Simulation summary

1. Mg5P8 in C2/m, Be substituting for Mg (site 3 of 3), 1 in 20: MACE-MPA-0 (machine-learned potential) substitution energy 1.71 eV
2. NbMoSe$_3$Te in Pmn2$_1$, No. 31, freestanding sheet, 2-layer stack: r2SCAN+D3(BJ) cleavage energy 0.50 J m⁻²
3. Ti5Zn4Al in P4/mmm: DFT (r2SCAN) shear modulus of elasticity 70.9 GPa, E-modulus 177 GPa, Poisson's ratio 0.25, density 5.65 g/cm³, bulk modulus (K) 117 GPa, universal anisotropy index A^U 1.1
4. MgHfCo$_2$ in Fm-3m, No. 225: r2SCAN with spin–orbit coupling magnetocrystalline anisotropy energy per unit volume 4.81 MJ/m³, magneto-crystalline anisotropy energy E$_{MCA}$ 0.88 meV per magnetic atom
5. TlUVO6 in C2: DFT (r2SCAN) formation energy -2.59 eV/atom
6. CaPdO3 in P21/m: DFT (r2SCAN) conduction-band effective mass 2.70 m0
7. La$_5$AcN$_6$ in C2/m, No. 12: DFT (r2SCAN) ΔE$_{hull}$ 17 meV per atom, cohesive energy (E$_{coh}$) 5.80 eV/atom, density 7.29 g/cm³, SOC-corrected formation energy -1.475 eV/atom
8. In$_7$GaAs$_6$Sb$_2$ in Pm, No. 6, O$_\text{i}^{0}$, 32-atom supercell, elemental reference states: SOGGA (remark: doubtful: it includes the strain energy of another functional's geometry) energy of formation -1.33 eV
9. CsBiMgSe$_3$ in P2$_1$/m, No. 11: r2SCAN shifted to the HSE06 gap with spin–orbit coupling n (λ = 589 nm, E at 8° to c) 2.82, refractive index (589 nm, nearly ⊥ bc plane) 3.44, refractive index along the b axis at 589 nm 4.01
10. thallium(I) dichromate in P-1, No. 2: DFT (r2SCAN) (remark: without LO-TO splitting) maximum zone-center phonon frequency (no LO-TO splitting) 987 cm^-1
11. Na$_2$PtS$_2$ in Cmc2$_1$, No. 36, 300 K: DFT (r2SCAN) a-axis phonon thermal conductivity κ$_{ph}$ 6.4 W m-1 K-1, κ$_{ph}$ ∥ b 1.1 W m-1 K-1, c-axis lattice thermal conductivity 1.0 W m-1 K-1
12. BaAg2GeS4 in I222: DFT (r2SCAN) (remark: signs depend on the cell's orientation) piezoelectric polarisation per unit strain, e$_{14}$ 0.07 C/m2, piezoelectric polarisation per unit strain, e$_{25}$ -0.16 C/m2, piezoelectric polarisation per unit strain, e$_{36}$ 0.06 C/m2